Calculated properties

BaAu2GeSe3S (P1) was studied in r²SCAN+rVV10 and r²SCAN, where its position of the strongest Raman peak equals 214 cm⁻¹, its % of total integrated Raman intensity in the dominant peak equals 41, its Raman efficiency (strongest line) equals 5800 ×10⁻⁹ per cm per sr, its total Raman scattering efficiency S equals 14000 ×10⁻⁹ per cm per sr and its average electronic contribution to the dielectric constant equals 7.08.
Within r²SCAN, Y4O4S3 (No. 38) is found to have a position of the strongest Raman peak of 416 cm⁻¹, a % of total integrated Raman intensity in the dominant peak of 82, a Raman efficiency (strongest line) of 16000 ×10⁻⁹ per cm per sr, a total Raman scattering efficiency S of 20000 ×10⁻⁹ per cm per sr and an average electronic contribution to the dielectric constant of 5.47.
Within r²SCAN, Ba3Hf2O7 (No. 139) is found to have a position of the strongest Raman peak of 202 cm⁻¹, a % of total integrated Raman intensity in the dominant peak of 24, a Raman efficiency (strongest line) of 25 ×10⁻⁹ per cm per sr, a total Raman scattering efficiency S of 100 ×10⁻⁹ per cm per sr and an average electronic contribution to the dielectric constant of 4.16.
Sr2ScSbO6 (P21/c) was studied in r²SCAN, where its position of the strongest Raman peak equals 778 cm⁻¹, its % of total integrated Raman intensity in the dominant peak equals 27, its Raman efficiency (strongest line) equals 76 ×10⁻⁹ per cm per sr, its total Raman scattering efficiency S equals 280 ×10⁻⁹ per cm per sr and its average electronic contribution to the dielectric constant equals 3.90.
AgBS2 (No. 161) was studied in r²SCAN, where its position of the strongest Raman peak equals 66 cm⁻¹, its % of total integrated Raman intensity in the dominant peak equals 18, its Raman efficiency (strongest line) equals 300 ×10⁻⁹ per cm per sr, its total Raman scattering efficiency S equals 1700 ×10⁻⁹ per cm per sr and its average electronic contribution to the dielectric constant equals 5.10.
Mg3Te2Se (Cc) was studied in r²SCAN+rVV10 and r²SCAN, where its position of the strongest Raman peak equals 285 cm⁻¹, its % of total integrated Raman intensity in the dominant peak equals 43, its Raman efficiency (strongest line) equals 65 ×10⁻⁹ per cm per sr, its total Raman scattering efficiency S equals 150 ×10⁻⁹ per cm per sr and its average electronic contribution to the dielectric constant equals 4.79.
Within r²SCAN, LN-type ZnSnO3 is found to have a position of the strongest Raman peak of 470 cm⁻¹, a % of total integrated Raman intensity in the dominant peak of 40, a Raman efficiency (strongest line) of 75 ×10⁻⁹ per cm per sr, a total Raman scattering efficiency S of 190 ×10⁻⁹ per cm per sr and an average electronic contribution to the dielectric constant of 4.32.
ordered Cd0.75Zn0.25Te (No. 215) was studied in r²SCAN+rVV10 and r²SCAN, where its position of the strongest Raman peak equals 133 cm⁻¹, its % of total integrated Raman intensity in the dominant peak equals 48, its Raman efficiency (strongest line) equals 110 ×10⁻⁹ per cm per sr, its total Raman scattering efficiency S equals 230 ×10⁻⁹ per cm per sr and its average electronic contribution to the dielectric constant equals 7.61.
Within r²SCAN, ZrCo3B2 (P6/mmm) is found to have a position of the strongest Raman peak of 524 cm⁻¹.
Sr2Zn2O2SeS (No. 156) was studied in r²SCAN, where its position of the strongest Raman peak equals 77 cm⁻¹, its % of total integrated Raman intensity in the dominant peak equals 25, its Raman efficiency (strongest line) equals 69 ×10⁻⁹ per cm per sr, its total Raman scattering efficiency S equals 280 ×10⁻⁹ per cm per sr and its average electronic contribution to the dielectric constant equals 4.60.
Within r²SCAN+rVV10 and r²SCAN, MgHgTe2 (Pmn21) is found to have a position of the strongest Raman peak of 96 cm⁻¹, a % of total integrated Raman intensity in the dominant peak of 27, a Raman efficiency (strongest line) of 560 ×10⁻⁹ per cm per sr, a total Raman scattering efficiency S of 2100 ×10⁻⁹ per cm per sr and an average electronic contribution to the dielectric constant of 7.84.
RbMgAsO4·6H2O (No. 31) was studied in r²SCAN+rVV10 and r²SCAN, where its position of the strongest Raman peak equals 3295 cm⁻¹, its % of total integrated Raman intensity in the dominant peak equals 21, its Raman efficiency (strongest line) equals 70 ×10⁻⁹ per cm per sr, its total Raman scattering efficiency S equals 330 ×10⁻⁹ per cm per sr and its average electronic contribution to the dielectric constant equals 2.33.
AgBi5S8 (No. 216) was studied in r²SCAN+rVV10 and r²SCAN, where its position of the strongest Raman peak equals 261 cm⁻¹, its % of total integrated Raman intensity in the dominant peak equals 26, its Raman efficiency (strongest line) equals 8600 ×10⁻⁹ per cm per sr, its total Raman scattering efficiency S equals 33000 ×10⁻⁹ per cm per sr and its average electronic contribution to the dielectric constant equals 9.48.
Sr2AlO3F (P4/nmm) was studied in r²SCAN, where its position of the strongest Raman peak equals 212 cm⁻¹, its % of total integrated Raman intensity in the dominant peak equals 43, its Raman efficiency (strongest line) equals 20 ×10⁻⁹ per cm per sr, its total Raman scattering efficiency S equals 46 ×10⁻⁹ per cm per sr and its average electronic contribution to the dielectric constant equals 3.09.